Simulation summary

* CaZn2GaSi [I4mm]: hybrid DFT (HSE06) lowest zone-centre optic mode frequency (negative when imaginary) 90.71 cm-1
* Co2Zn2Ge [#164], uniaxial strain ∥ [11-20]: -0.8%: MACE-MPA-0 (machine-learned potential) lowest zone-centre optic mode frequency (negative when imaginary) 114.8 cm-1
* Be3Cu5S6Se2 [#156]: DFT (r2SCAN) lowest zone-centre optic mode frequency (negative when imaginary) 31.41 cm-1
* Sb2Se2Te [#166]: DFT (LDA) lowest zone-centre optic mode frequency (negative when imaginary) 58.86 cm-1
* Cu3Sn2Pb [#155]: DFT-PBEsol lowest zone-centre optic mode frequency (negative when imaginary) 62.33 cm-1
* MgHgZnCdTe4 [#8], -3% (010) biaxial strain, out-of-plane dimension fixed: DFT-PBEsol lowest zone-centre optic mode frequency (negative when imaginary) 17.33 cm-1
* Ir2Cu2Ni [#12]: hybrid DFT (HSE06) lowest zone-centre optic mode frequency (negative when imaginary) 64.82 cm-1
* Pb2SeTe [#25], uniaxial strain ∥ [010]: +0.8%: DFT (r2SCAN) lowest zone-centre optic mode frequency (negative when imaginary) -50.05 cm-1